Crystal  Space group  Method  Entropy at 298.15 K [J/(mol K)]  measured
beta-tellurium(VI) oxide (TeO3)  -  GGA-PBEsol  66.64  standard entropy = 63.48 J/(mol K) (298 K)
Al2GaN3  P-3m1, No. 164  GGA-PBEsol  80.22  -
hexagonal InGaO3  P63/mmc, No. 194  GGA-PBEsol  96.80  -
InB2N2P  I-4m2, No. 119  GGA-PBEsol  81.96  -